First-principles data

[PET-OMAD-S+D3(BJ) (machine-learned potential)] MgZn4S5 in R3m: elastic stiffness constant C44 = 22.31 GPa, isotropic Poisson ratio (VRH) = 0.336, polycrystalline longitudinal elastic wave velocity vl = 5.434 km s⁻¹, vt (polycrystal) = 2.699 km s⁻¹, ΘD (elastic) = 336.3 K
[r2SCAN+rVV10] CsEu2I5 in P21/c: ΔE to next VB (same spin) = 0.00 eV, separation of the valence-band edges of the two spin channels = 2.36 eV
[r2SCAN+rVV10] GeSeS in C2/m: enthalpy of formation = -0.31 eV per atom
[r2SCAN+rVV10] hcp Ar, pressure: 1 GPa: CBM effective mass = 0.51 m₀ [observed: Ar (solid, Fm-3m) at ambient pressure: electron mass 0.45 m_e (from Wannier series of methyl iodide impurity, impurity absorption spectra)]
[hybrid DFT (HSE06)] VMoO5 in P4/n: computed min. direct gap = 3.17 eV [observed: optical gap 0.9 eV (direct allowed plot, lower of two edges, photoacoustic spectroscopy)]
[DFT (r2SCAN)] monoclinic double perovskite Sr2SmNbO6: bulk modulus B0 = 143 GPa
[r2SCAN+U] MgNi2IrO6 in R3: Mg-projected ⟨ωph⟩ = 316 1/cm, Ni-projected ⟨ωph⟩ = 234 1/cm, Ir-projected ⟨ωph⟩ = 203 1/cm, O-projected ⟨ωph⟩ = 461 1/cm
[DFT (r2SCAN)] YZrIrO6 in P321: computed min. direct gap = 0.22 eV
[DFT (LDA)] Nb10C7 in C2/m, isolated B impurity: enthalpy of solution of B substituting for C = -0.88 eV, solution energy of B on the C site at saturation = 0.62 eV, ΔV per B-for-C substitution = 1.8 Å³
[r2SCAN shifted to the HSE06 gap] CsLuCr2O8 in P-3m1: optical absorption edge at 1 μm⁻¹ (direct transitions only) = 4.07 eV, computed onset–gap separation (E_onset − E_gap) = 0.10 eV, optical absorption edge at 10 μm⁻¹ (direct transitions only) = 4.18 eV, direct optical absorption coefficient α at λ = 589 nm = 0.00 per μm, photovoltaic efficiency limit of a 0.5 μm film from direct optical transitions = 0.0 %
[DFT (r2SCAN)] GdBiV2O8 in I-4m2: size of the spin moment per gadolinium atom with spin-orbit interaction included = 6.86 μ_B, net spin magnetic moment including spin–orbit interaction = 6.97 μB per formula unit
[DFT (r2SCAN)] Rb2K5Au3O2 in I4/mmm: enthalpy of formation = -0.73 eV per atom
[DFT (r2SCAN)] Nowotny–Juza LiZnAs: enthalpy of formation = -0.63 eV per atom
[DFT (r2SCAN)] Ca2NiP2 in C2/m: lightness (L*) = 66, CIELAB a* = -2, yellowness (b*) = 2, chroma C* = 3
[PET-OMat-S (machine-learned potential)] Hf2TaWC4 in Cmmm: wavenumber of the lowest-lying optical phonon at the Brillouin zone centre (negative if imaginary) = 51.30 1/cm
[r2SCAN+rVV10] PtH2Br4 in P-1: per-atom electron population of the occupied Pt(5d) states = 8.8, occupied Pt 5d band center relative to the valence band maximum = -1.73 eV, per-atom electron population of the occupied H(1s) states = 0.6, occupied H 1s band center relative to the valence band maximum = -6.03 eV, per-atom electron population of the occupied Br(4p) states = 5.2, occupied Br 4p band center relative to the valence band maximum = -2.81 eV
[DFT (r2SCAN)] NaAgRuCl6 in P-31c: distance to the convex hull = 19 meV atom⁻¹, atomization energy per atom = 3.01 eV per atom, D_calc = 3.51 g/cm3
[DFT (r2SCAN)] Sc2InAl in Cmmm: Sc 3d partial density of states at the Fermi level per eV per Sc atom = 0.80, In 5s partial density of states at the Fermi level per eV per In atom = 0.008, In 5p partial density of states at the Fermi level per eV per In atom = 0.18, Al 3p partial density of states at the Fermi level per eV per Al atom = 0.21
[PET-OMat-S+D3(BJ) (machine-learned potential)] Ga2S2BrI in Pmm2 (remark: without LO-TO splitting): top zone-centre optical mode = 338 1/cm
[DFT (r2SCAN)] Sc2PtIn in P4/mmm: real relative permittivity (n² − k²) at 633 nm = -1.3, ε2 at 633 nm = 14
[SevenNet-l3i5 (machine-learned potential)] Ca2IrPtN2 in Pmmm: V/N = 16.7 A^3/atom
[DFT (r2SCAN)] CaAg2Ge in P4/nmm: plasma energy ħω_p = 1.02 eV, rms electron group velocity at EF = 3.75 ×10⁵ m/s, product of resistivity and mean free path = 237 ×10⁻¹⁶ Ω m², smallest principal plasma frequency = 0.45 eV, maximum Drude plasma frequency = 1.21 eV, resistivity × MFP along the best axis = 178 ×10⁻¹⁶ Ω m²
[r2SCAN+rVV10] amorphous zirconium barium titanium oxide (Zr0.57Ba0.33Ti0.1O1.67) (remark: a learned potential made the glass; this method failed its lab check; its conductivities tend to be low): Allen–Feldman κ at 600 K = 0.768 W/mK
[DFT (r2SCAN)] CrN in P-6m2: D(EF) = 0.37 per eV per atom